Mg4Si3GeN8 (P1) (+2.4% uniaxial strain along [010]) was studied in GGA-PBEsol, where its minimum optical phonon frequency ω_min at the Γ point (imaginary modes negative) equals 183.2 cm^-1, its average ε∞ equals 4.586 and its polarization-averaged long-wavelength refractive index equals 2.142.